Task: give the experimental result for Rh (fcc, Fm-3m, 4 atoms per cell).
Answer: unit-cell volume 54.44 Å³

Task: give the experimental result for K2PtCl6 (K2PtCl6 type, Fm-3m, 36 atoms per cell).
Answer: unit-cell volume 912.7 Å³

Q: What unit-cell volume has been measured for Si3N4 (γ (cubic spinel), Fd-3m, 56 atoms per cell, synchrotron radiation)?
A: 462.6 Å³.

Q: What unit-cell volume has been measured for CaBe13 (NaZn13 type, Fm-3c, Z = 8)?
A: 1096 Å³.